DFT results

| Crystal | Space group | Theory | Modulus of rigidity [GPa] | Young's modulus E [GPa] |
|---|---|---|---|---|
| Sn4LiS8 | R-3m | r2SCAN+rVV10 | 24 | 59 |